Computed values

A (010) slab of Be2PoTe (Pna2_1, #33) was studied in r2SCAN+rVV10, where its E_surf equals 0.48 J/m2.